Crystal & Symmetry & Case & Functional & Remark & Solution energy relative to the elemental solute [eV] \\
\hline
B20 CoSi & P213 & dilute Fe solute & r2SCAN & it replaces Co; with a chemical potential of -0.71 eV for the replaced atom & -0.27 \\
TiBi2 & Fddd & Ga at infinite dilution & r2SCAN & it replaces Bi; with a chemical potential of 0.0 eV for the replaced atom & -0.05 \\